DFT (LDA) predicts that stannous selenide [P3m1] (remark: doubtful: it relaxed to a cell whose proportions differ from the given one's by over 8%; without LO-TO splitting) has a top optical phonon of 144 cm-1.
DFT-r2SCAN predicts that Cu$_{3}$(AsF$_{6}$)F$_{6}$ [Im-3m] (remark: has imaginary modes; without LO-TO splitting) has a top optical phonon of 697 cm-1.
PET-OMat-S (machine-learned potential) gives C$_{4}$H$_{14}$F$_{2}$CoN$_{2}$O$_{6}$ [P2$_{1}$/c] (remark: without LO-TO splitting) a top optical phonon of 3687 cm-1.
DFT-HSE06 gives AgTlSe2 [R-3m] (-1.2% biaxial strain in the (11-20) plane) (remark: doubtful: the cells may differ in a second way, such as a distortion that only some of them made, so their differences needn't come from the stated change; without LO-TO splitting) a top optical phonon of 176 cm-1.